Formula; Symmetry; Theory; Conventional cell volume (hexagonal axes) [Å³]; Number of atoms in the cell
corundum-type Ti2O3; R-3c, #167; PET-OMat (a learned potential that was trained on PBE), at its own relaxed structure and not DFT's; 317.7; 30